Within MEAM (force field), MnCoNi2 (Pmmm) is found to have a unit-cell volume (4 atoms) of 45.27 Å³. Within MACE-MPA-0 (machine-learned potential), HfGeO4 (P-4m2) is found to have a unit cell volume (Z = 1) of 64.71 Å³. Within GGA-PBEsol, Ni2GeSi (P21/m) is found to have a conventional cell volume of 99.63 Å³ and a number of formula units Z of 2. AgCuZnSnTe4 (Aem2) was studied in GGA-PBEsol, where its volume of the unit cell equals 947.2 Å³, its number of atoms in the cell equals 32 and its volume per atom equals 29.60 Å³.